In₂NpBr₈ (C2/m, monoclinic) was studied in r2SCAN+rVV10 shifted to the HSE06 gap, where its RI (long-wavelength limit) equals 1.95, its electronic contribution to the dielectric constant equals 3.80, its RI at 589 nm equals 2.04, its optical anisotropy Δn in the long-wavelength limit equals 0.207, its birefringence at 589 nm equals 0.275 and its E_onset (direct absorption, α = 1/μm) equals 2.65 eV.

C₄H₁₄MgN₂O₁₀P₂ (P2₁, monoclinic) was studied in r2SCAN+rVV10 shifted to the HSE06 gap, where its RI (long-wavelength limit) equals 1.59, its electronic contribution to the dielectric constant equals 2.53, its RI at 589 nm equals 1.60, its optical anisotropy Δn in the long-wavelength limit equals 0.098, its birefringence at 589 nm equals 0.104 and its constringence equals 67.

Within r2SCAN+U shifted to the HSE06 gap, NiSc₂B₄O₁₀ (P2₁/c, monoclinic) is found to have a RI (long-wavelength limit) of 1.88, an electronic contribution to the dielectric constant of 3.52, a RI at 589 nm of 1.90, an optical anisotropy Δn in the long-wavelength limit of 0.047, a birefringence at 589 nm of 0.050 and a constringence of 53.

Within r2SCAN shifted to the HSE06 gap, Fr₂NaRuF₆ (Fm-3m, cubic) is found to have a RI (long-wavelength limit) of 1.61, an electronic contribution to the dielectric constant of 2.59, a RI at 589 nm of 1.62, an E_onset (direct absorption, α = 1/μm) of 6.46 eV, a calculated optical absorption onset relative to Eg of 3.80 eV and an E_onset (direct absorption, α = 10/μm) of 6.97 eV.

Within r2SCAN+U shifted to the HSE06 gap, Co₂HTeO₆ (P1, triclinic) is found to have a RI (long-wavelength limit) of 2.02, an electronic contribution to the dielectric constant of 4.09, a RI at 589 nm of 2.09, an optical anisotropy Δn in the long-wavelength limit of 0.141, a birefringence at 589 nm of 0.159 and a constringence of 22.

Within r2SCAN+rVV10 shifted to the HSE06 gap, Ca₃GeSe₄ (Pmm2, orthorhombic) is found to have a RI (long-wavelength limit) of 2.79, an electronic contribution to the dielectric constant of 7.81, a RI at 589 nm of 3.09, an optical anisotropy Δn in the long-wavelength limit of 0.330, a birefringence at 589 nm of 0.543 and an E_onset (direct absorption, α = 1/μm) of 1.51 eV.

Cd₂SnS₄ (I-4, tetragonal) was studied in r2SCAN+rVV10 shifted to the HSE06 gap, where its RI (long-wavelength limit) equals 2.38, its electronic contribution to the dielectric constant equals 5.65, its RI at 589 nm equals 2.55, its optical anisotropy Δn in the long-wavelength limit equals 0.017, its birefringence at 589 nm equals 0.016 and its E_onset (direct absorption, α = 1/μm) equals 2.43 eV.

NaLaMgH6 (P3) was studied in r2SCAN shifted to the HSE06 gap, where its RI (long-wavelength limit) equals 2.09, its electronic contribution to the dielectric constant equals 4.36, its RI at 589 nm equals 2.18, its optical anisotropy Δn in the long-wavelength limit equals 0.032, its birefringence at 589 nm equals 0.034 and its constringence equals 17.

Within r2SCAN+rVV10 shifted to the HSE06 gap, Rb2KYBr6 (P21/c) is found to have a RI (long-wavelength limit) of 1.70, an electronic contribution to the dielectric constant of 2.88, a RI at 589 nm of 1.73, an optical anisotropy Δn in the long-wavelength limit of 0.006, a birefringence at 589 nm of 0.007 and a constringence of 34.

Within r2SCAN+rVV10 shifted to the HSE06 gap, Na₂SrI₂Br₂ (C2/m, monoclinic) is found to have a RI (long-wavelength limit) of 1.79, an electronic contribution to the dielectric constant of 3.21, a RI at 589 nm of 1.83, an optical anisotropy Δn in the long-wavelength limit of 0.045, a birefringence at 589 nm of 0.052 and a constringence of 27.

RaFe₂AmO₅ (P4/nmm, tetragonal) was studied in r2SCAN+U shifted to the HSE06 gap, where its RI (long-wavelength limit) equals 2.17, its electronic contribution to the dielectric constant equals 4.73, its RI at 589 nm equals 2.27, its optical anisotropy Δn in the long-wavelength limit equals 0.011, its birefringence at 589 nm equals 0.037 and its E_onset (direct absorption, α = 1/μm) equals 2.41 eV.

RbZnInAs2 (C2/m) was studied in r2SCAN+rVV10 shifted to the HSE06 gap, where its RI (long-wavelength limit) equals 3.01, its electronic contribution to the dielectric constant equals 9.05, its RI at 589 nm equals 3.49, its optical anisotropy Δn in the long-wavelength limit equals 0.318, its birefringence at 589 nm equals 0.699 and its E_onset (direct absorption, α = 1/μm) equals 1.21 eV.

Within r2SCAN shifted to the HSE06 gap, In₆PoO₁₂ (R-3, rhombohedral) is found to have a RI (long-wavelength limit) of 2.12, an electronic contribution to the dielectric constant of 4.51, a RI at 589 nm of 2.27, an optical anisotropy Δn in the long-wavelength limit of 0.045, a birefringence at 589 nm of 0.057 and an E_onset (direct absorption, α = 1/μm) of 2.49 eV.

Within r2SCAN+rVV10 shifted to the HSE06 gap, C6H8AgIN2 (P-1) is found to have a RI (long-wavelength limit) of 1.87, an electronic contribution to the dielectric constant of 3.50, a RI at 589 nm of 1.93, an optical anisotropy Δn in the long-wavelength limit of 0.179, a birefringence at 589 nm of 0.196 and a constringence of 20.

Ra₃Ti₂O₇ (I4/mmm, tetragonal) was studied in r2SCAN shifted to the HSE06 gap, where its RI (long-wavelength limit) equals 2.20, its electronic contribution to the dielectric constant equals 4.83, its RI at 589 nm equals 2.28, its optical anisotropy Δn in the long-wavelength limit equals 0.046, its birefringence at 589 nm equals 0.048 and its constringence equals 19.

Within r2SCAN shifted to the HSE06 gap, La4Al2O9 (P21/c) is found to have a RI (long-wavelength limit) of 1.85, an electronic contribution to the dielectric constant of 3.44, a RI at 589 nm of 1.88, an optical anisotropy Δn in the long-wavelength limit of 0.014, a birefringence at 589 nm of 0.014 and a constringence of 44.

Within r2SCAN+rVV10 shifted to the HSE06 gap, Fr₂LaInCl₆ (Fm-3m, cubic) is found to have a RI (long-wavelength limit) of 1.76, an electronic contribution to the dielectric constant of 3.11, a RI at 589 nm of 1.81, a constringence of 22, an E_onset (direct absorption, α = 1/μm) of 4.00 eV and a calculated optical absorption onset relative to Eg of 0.27 eV.

Within r2SCAN+rVV10 shifted to the HSE06 gap, Fr₂Rh₃S₄ (Fmmm, orthorhombic) is found to have a RI (long-wavelength limit) of 2.66, an electronic contribution to the dielectric constant of 7.09, a RI at 589 nm of 3.20, an optical anisotropy Δn in the long-wavelength limit of 0.396, a birefringence at 589 nm of 0.899 and an E_onset (direct absorption, α = 1/μm) of 2.06 eV.

Within r2SCAN+rVV10 shifted to the HSE06 gap, Cs₂Co₂PdSe₄ (Fmmm, orthorhombic) is found to have a RI (long-wavelength limit) of 2.63, an electronic contribution to the dielectric constant of 6.92, a RI at 589 nm of 3.61, an optical anisotropy Δn in the long-wavelength limit of 0.310, a birefringence at 589 nm of 1.485 and an E_onset (direct absorption, α = 1/μm) of 2.01 eV.

Within r2SCAN shifted to the HSE06 gap, PbY6O12 (P-1) is found to have a RI (long-wavelength limit) of 2.26, an electronic contribution to the dielectric constant of 5.11, a RI at 589 nm of 3.08, an optical anisotropy Δn in the long-wavelength limit of 0.623, a birefringence at 589 nm of 1.807 and an E_onset (direct absorption, α = 1/μm) of 1.89 eV.

KV₆O₁₁ (P2₁, monoclinic) was studied in r2SCAN+U shifted to the HSE06 gap, where its RI (long-wavelength limit) equals 2.75, its electronic contribution to the dielectric constant equals 7.57, its RI at 589 nm equals 3.01, its optical anisotropy Δn in the long-wavelength limit equals 0.427, its birefringence at 589 nm equals 0.432 and its E_onset (direct absorption, α = 1/μm) equals 1.65 eV.

Within r2SCAN shifted to the HSE06 gap+SOC, Rb₂PbMgF₆ (Fm-3m, cubic) is found to have a RI (long-wavelength limit) of 1.57, an electronic contribution to the dielectric constant of 2.46, a RI at 589 nm of 1.59, a constringence of 45, an E_onset (direct absorption, α = 1/μm) of 6.07 eV and a calculated optical absorption onset relative to Eg of 0.28 eV.

Within r2SCAN+U shifted to the HSE06 gap, Li3V5O10 (P-1) is found to have a RI (long-wavelength limit) of 2.21, an electronic contribution to the dielectric constant of 4.86, a RI at 589 nm of 2.39, an optical anisotropy Δn in the long-wavelength limit of 0.318, a birefringence at 589 nm of 0.486 and an E_onset (direct absorption, α = 1/μm) of 2.44 eV.

Within r2SCAN+rVV10 shifted to the HSE06 gap, Cs₄PoO₄ (P-1, triclinic) is found to have a RI (long-wavelength limit) of 1.93, an electronic contribution to the dielectric constant of 3.71, a RI at 589 nm of 2.00, an optical anisotropy Δn in the long-wavelength limit of 0.084, a birefringence at 589 nm of 0.100 and a constringence of 17.

AgCO2 (P21/c) was studied in r2SCAN shifted to the HSE06 gap, where its RI (long-wavelength limit) equals 1.92, its electronic contribution to the dielectric constant equals 3.71, its RI at 589 nm equals 1.97, its optical anisotropy Δn in the long-wavelength limit equals 0.279, its birefringence at 589 nm equals 0.304 and its constringence equals 26.

Within r2SCAN shifted to the HSE06 gap, Ra₂Rh₃O₈ (P-1, triclinic) is found to have a RI (long-wavelength limit) of 2.84, an electronic contribution to the dielectric constant of 8.08, a RI at 589 nm of 2.49, an optical anisotropy Δn in the long-wavelength limit of 0.728, a birefringence at 589 nm of 1.499 and an E_onset (direct absorption, α = 1/μm) of 1.62 eV.

Within r2SCAN+rVV10 shifted to the HSE06 gap, Sr₃Te₂S (I4/mmm, tetragonal) is found to have a RI (long-wavelength limit) of 2.26, an electronic contribution to the dielectric constant of 5.12, a RI at 589 nm of 2.41, an optical anisotropy Δn in the long-wavelength limit of 0.006, a birefringence at 589 nm of 0.017 and an E_onset (direct absorption, α = 1/μm) of 3.02 eV.

Within r2SCAN+U+rVV10 shifted to the HSE06 gap, TlFe₂AuBr₈ (P-1, triclinic) is found to have a RI (long-wavelength limit) of 2.07, an electronic contribution to the dielectric constant of 4.29, a RI at 589 nm of 2.26, an optical anisotropy Δn in the long-wavelength limit of 0.158, a birefringence at 589 nm of 0.234 and an E_onset (direct absorption, α = 1/μm) of 2.55 eV.

Within r2SCAN shifted to the HSE06 gap+SOC, Rb₃YSc₂Te₆ (C2/m, monoclinic) is found to have a RI (long-wavelength limit) of 2.54, an electronic contribution to the dielectric constant of 6.44, a RI at 589 nm of 3.00, an optical anisotropy Δn in the long-wavelength limit of 0.201, a birefringence at 589 nm of 0.519 and an E_onset (direct absorption, α = 1/μm) of 2.16 eV.

Within r2SCAN shifted to the HSE06 gap, Bi₂ZnF₈ (C2/m, monoclinic) is found to have a RI (long-wavelength limit) of 1.70, an electronic contribution to the dielectric constant of 2.90, a RI at 589 nm of 1.73, an optical anisotropy Δn in the long-wavelength limit of 0.023, a birefringence at 589 nm of 0.022 and a constringence of 43.

Ba3CeCr2O9 (C2) was studied in r2SCAN+U shifted to the HSE06 gap, where its RI (long-wavelength limit) equals 2.34, its electronic contribution to the dielectric constant equals 5.46, its RI at 589 nm equals 2.53, its optical anisotropy Δn in the long-wavelength limit equals 0.160, its birefringence at 589 nm equals 0.328 and its E_onset (direct absorption, α = 1/μm) equals 2.68 eV.

Within r2SCAN+rVV10 shifted to the HSE06 gap, ammonia borane (Cmc2₁, orthorhombic) is found to have a RI (long-wavelength limit) of 1.55, an electronic contribution to the dielectric constant of 2.40, a RI at 589 nm of 1.56, an optical anisotropy Δn in the long-wavelength limit of 0.020, a birefringence at 589 nm of 0.022 and a constringence of 58.